Computed values

r²SCAN+rVV10 run on PuS2Tl [R-3m, #166] finished: E_hull = 0.0 meV per atom, cohesive energy (E_coh) = 4.57 eV atom⁻¹, density = 7.90 g/cm^3, E_form (SOC) = -1.463 eV atom⁻¹
r2SCAN run on Sr19SiO20 [P21], neutral Sr vacancy finished: vacancy-induced change in total magnetic moment = 0.00 μB
r2SCAN run on AtCa2P [R-3m, #166] finished: unit-cell parameter a = 4.335 angstrom, unit-cell parameter c = 22.78 angstrom, density = 4.314 g/cm^3, average distance from each atom to its closest neighbor = 3.016 angstrom, mean Ca–neighbor distance (3 nearest neighbors) = 2.865 angstrom
r²SCAN+rVV10 shifted to the HSE06 gap run on AuBiCl6Na2 [P1, #1] finished: direct optical absorption onset E_onset at 1 μm⁻¹ = 4.49 eV, theoretical absorption onset relative to the band gap = 0.20 eV, direct optical absorption onset E_onset at 10 μm⁻¹ = 4.86 eV, direct-transition absorption coefficient α(589 nm) = 0.00 per μm, ideal solar cell efficiency for a 0.5 μm thick absorber with direct absorption only = 0.0 %
r2SCAN run on AlC2HfNb2 [P63/mmc, #194] finished: unscreened Drude ħω_p = 3.79 eV, minimum Drude plasma frequency over polarization directions = 2.03 eV, lowest plasmon frequency = 20.63 eV, opaque-surface solar absorptance α_sol = 49 %, fraction of daylight transmitted by a 10-nm-thick film = 26 %, spectral width of the hyperbolic regime = 0.05 eV
r²SCAN shifted to the HSE06 gap + SOC run on InAtBr [Cm] finished: theoretical absorption onset relative to the band gap = 0.32 eV, direct optical absorption onset E_onset at 10 μm⁻¹ = 2.73 eV, direct-transition absorption coefficient α(589 nm) = 0.00 per μm, ideal solar cell efficiency for a 0.5 μm thick absorber with direct absorption only = 7.9 %
r²SCAN+rVV10 run on cobalt(II) fluorosulfate (CoS2O6F2) [P-3, #147], nanosheet, 2L finished: energy of cleavage = 0.2 J m⁻²
G0W0@HSE06 with spin-orbit coupling run on indium gallium zinc oxide (ZnInGaO4) [R3m, #160], start: HSE06 finished: theoretical band gap = 3.9 eV; vs experimental value: ZnInGaO4 (R-3m): band gap 3.5 eV (single crystal)